DFT results

The (111) surface of L12 FeNi3 in Pm-3m (ending in FeNi3 over FeNi3) was studied in r²SCAN, where its out-of-plane displacement of outer iron atoms (positive away from the slab centre) equals -0.03 Å and its out-of-plane displacement of outer nickel atoms (positive away from the slab centre) equals -0.05 Å. A tellurium monovacancy in Ge4TeSe3 in Pmn2_1, No. 31 (at the allowed chemical potentials that minimize its formation energy) was studied in r2SCAN+rVV10 with HSE06 band edges (remark: further charges may be stable; By its imaginary polar vibration the perfect crystal would distort at 0 K, and these numbers are for the undistorted form), where its E_f(q = +1, E_F = E_VBM) equals 1.24 eV and its E_f(q = 0, E_F = E_VBM) equals 1.26 eV. Cs2(N3)Br in P4/mbm was studied in r2SCAN+rVV10, where its phonon cut-off frequency ν_max equals 2125 cm-1, its highest LO phonon frequency at Γ equals 2125 cm-1, its average phonon frequency equals 336 cm-1, its equivalent Debye temperature for the first phonon frequency moment equals 645 K, its largest phonon DOS gap equals 736 cm-1 and its zero-point energy equals 62.5 meV atom⁻¹. A random alloy of ZnSiP1.25As0.75 in I-42d, No. 122 was studied in HSE06, where its band gap from the valence band maximum to the conduction band edge near k = (0.07, 0, 1) equals 2.02 eV.